| compound | functional | conduction band lineup (GaAs$_{0.125}$Sb$_{0.875}$ measured from In$_{0.4375}$Al$_{0.5625}$As) [eV] | valence band lineup (In$_{0.4375}$Al$_{0.5625}$As measured from GaAs$_{0.125}$Sb$_{0.875}$) [eV] | theoretical band gap E$_{g}$ of In$_{0.4375}$Al$_{0.5625}$As [eV] | theoretical band gap E$_{g}$ of GaAs$_{0.125}$Sb$_{0.875}$ [eV] |
|---|---|---|---|---|---|
| In0.4375Al0.5625As/GaAs0.125Sb0.875 on InP(001) | HSE06 with spin–orbit coupling | 0.203 | -1.072 | 1.528 | 0.659 |